Calculated properties

Within r2SCAN meta-GGA, Co₆TaTi₅ in No. 71 is found to have a conventional cell volume (Z = 2) of 324.7 Å³. Within GGA-PBE, rock-salt CTi is found to have a unit cell volume of 81.34 Å³, a number of formula units Z of 4 and a volume per atom of 10.17 Å³. AlInN₂ in No. 160 was studied in PET-MAD-S 1.6 (machine-learned potential), where its volume of the unit cell (hexagonal axes) equals 154.6 Å³, its number of atoms in the cell equals 12 and its volume per atom equals 12.89 Å³. LiV2O5 in Pnma was studied in r²SCAN+U, where its volume of the unit cell equals 370.2 Å³ and its number of formula units Z equals 4. Within r2SCAN meta-GGA, Ga₂MgN₄Si in No. 121 is found to have a conventional cell volume (Z = 2) of 175.2 Å³. Within r2SCAN meta-GGA, Bi₂SrZn in No. 139 is found to have a cell volume of 480.2 Å³ and a number of formula units Z of 4. GaNbCl7 in Immm was studied in r²SCAN+D4, where its unit cell volume equals 1020 Å³ and its number of formula units Z equals 4. Co₃Ge in No. 194 was studied in r2SCAN meta-GGA, where its cell volume V (8 atoms) equals 90.16 Å³.